Calculated properties

Task: estimate the DFT (r2SCAN) result for Fe3Y in #166.
Answer: shear elastic modulus 55.2 GPa, Young's modulus 142 GPa, Poisson ratio (ν) 0.28, calculated density 6.75 g cm⁻³, modulus of hydrostatic compression 109 GPa and universal elastic anisotropy (A_U) 0.14

Task: estimate the DFT (r2SCAN) result for Cr4CuS8Sc in #216.
Answer: max. atomic moment 2.80 μ_B, μ_0M 0.54 T and E(lowest non-FM order) − E(FM) 6 meV per magnetic atom

Task: estimate the hybrid DFT (HSE06) result for Rb3Pa2S5Cl2 in I4/mmm.
Answer: calculated minimum direct band gap 1.05 eV

Task: estimate the DFT (r2SCAN) result for Ag4Cu2F9 in #15.
Answer: calculated E_CBM − E_VBM in the gapped spin channel 1.97 eV